DFT results

At the DFT (PBEsol) level, O4 Ti1 V1 (P4̄2₁m, no. 113) shows a volume of the unit cell (Z = 2) of 120.0 Å³ and a volume per atom of 9.998 Å³.
At the DFT-LDA level, Mg1 O3 Zn2 (Cmc2₁, no. 36) shows a volume of the unit cell (Z = 4) of 273.6 Å³ and a volume per atom of 11.40 Å³.
At the r2SCAN+rVV10 level, ZnTaO3F (P-1) shows a volume of the unit cell (12 atoms) of 138.5 Å³ and a volume per atom of 11.54 Å³.
According to PET-OMat-S (machine-learned potential), Al2 As5 B1 Ga2 (R3m, no. 160) has a volume of the unit cell (hexagonal axes, 30 atoms) of 651.9 Å³.
At the HSE06 hybrid DFT level, La4 S7 Sb1 (P4̄m2, no. 115) shows a volume of the unit cell (12 atoms) of 281.7 Å³.
At the MACE-MPA-0 (machine-learned potential) level, Hf1 Mg2 N1 P3 Ti1 (C2/m, no. 12) shows a volume of the unit cell (32 atoms) of 532.6 Å³ and a volume per atom of 16.64 Å³.
At the PET-OMat-S+D3(BJ) (machine-learned potential) level, O12 Sc6 W1 (R3̄, no. 148) shows a volume of the unit cell (hexagonal axes) of 652.8 Å³, a number of formula units Z of 3 and a volume per atom of 11.45 Å³.
At the r2SCAN+rVV10 level, C₃H₅N₃O₈ (Cmc2₁, no. 36) shows a volume of the unit cell of 738.7 Å³ and a number of atoms in the cell of 76.
According to DFT (PBEsol), HfWN2 (P-6m2) has a volume of the unit cell of 43.14 Å³ and a number of formula units Z of 1.
At the r2SCAN+rVV10 level, Al1 Nb1 Rh2 (Fm3̄m, no. 225) shows a volume of the unit cell (16 atoms) of 237.2 Å³ and a volume per atom of 14.83 Å³.
According to r2SCAN meta-GGA, wurtzite ZnSe has a volume of the unit cell of 91.12 Å³ and a number of formula units Z of 2.
At the r2SCAN+D4 level, olivine LiMnPO₄ shows a volume of the unit cell (28 atoms) of 296.2 Å³ and a volume per atom of 10.58 Å³.
According to HISS, Cd2 La3 (I4/mmm, no. 139) has a volume of the unit cell of 330.3 Å³, a number of atoms in the cell of 10 and a volume per atom of 33.03 Å³.
At the r2SCAN+rVV10 level, TaCo2As3 (Pmn21) shows a volume of the unit cell (72 atoms) of 1045 Å³.
At the BEEF-vdW level, beta-MgPd₃ (Pm3̄m, no. 221) shows a volume of the unit cell (Z = 1) of 64.48 Å³.
At the rVV10 level, Pt2 Se5 Ta1 Te1 (Cm, no. 8) shows a volume of the unit cell (18 atoms) of 422.4 Å³.
According to r2SCAN meta-GGA, Ca4 P2 Se1 (Pbam, no. 55) has a volume of the unit cell (Z = 2) of 377.3 Å³.
At the r2SCAN meta-GGA level, Cu2 K1 Nb1 S4 (Ama2, no. 40) shows a volume of the unit cell of 757.4 Å³ and a number of atoms in the cell of 32.
At the r2SCANh level, Li12Hf5TiN12 (P1) shows a volume of the unit cell (30 atoms) of 290.1 Å³.
According to GFN1-xTB (tight binding), Ge2 Si1 (I4̄m2, no. 119) has a volume of the unit cell of 282.2 Å³ and a number of formula units Z of 4.
At the vdW-DF-cx level, Bi1 Cu4 Sn3 (Pmm2, no. 25) shows a volume of the unit cell of 156.6 Å³ and a number of atoms in the cell of 8.
At the r2SCAN meta-GGA level, Ba1 O8 Si2 Sr3 (P2₁, no. 4) shows a volume of the unit cell of 402.9 Å³ and a number of formula units Z of 2.
According to DFT (PBE), Pb2 S1 Te1 (P4/mmm, no. 123) has a volume of the unit cell of 126.6 Å³ and a number of formula units Z of 1.
According to r2SCAN meta-GGA, Se4 Y2 Zn1 (R3̄m, no. 166) has a volume of the unit cell (hexagonal axes, Z = 18) of 3420 Å³.
At the MACE-MPA-0 (machine-learned potential) level, Al7 Ni3 (Im3̄m, no. 229) shows a volume of the unit cell of 587.4 Å³, a number of formula units Z of 4 and a volume per atom of 14.68 Å³.
According to DFT (PBEsol), hexagonal Li₃P (remark: doubtful) has a volume of the unit cell (Z = 2) of 117.1 Å³.
At the DFT (PBEsol) level, LuTi2Al4 (I4/mmm) shows a volume of the unit cell of 246.1 Å³, a number of atoms in the cell of 14 and a volume per atom of 17.58 Å³.
At the MACE-MPA-0 (machine-learned potential) level, In2 Mg2 O5 (P6₃/mmc, no. 194) shows a volume of the unit cell of 241.4 Å³ and a number of atoms in the cell of 18.
According to r2SCAN+D3(BJ)-ATM, CaMoO4 (P21/c) has a volume of the unit cell (24 atoms) of 796.7 Å³ and a volume per atom of 33.20 Å³.
According to vdW-DF3-opt2, Sr3Ga2SnSi (Imm2) has a volume of the unit cell (14 atoms) of 396.5 Å³ and a volume per atom of 28.32 Å³.
At the r2SCAN+U level, Cu2 La2 O5 (Pbam, no. 55) shows a volume of the unit cell (18 atoms) of 224.8 Å³.
According to MACE-MPA-0 (machine-learned potential), Al1 N5 Sc2 Y2 (R3m, no. 160) has a volume of the unit cell (hexagonal axes) of 365.8 Å³ and a number of atoms in the cell of 30.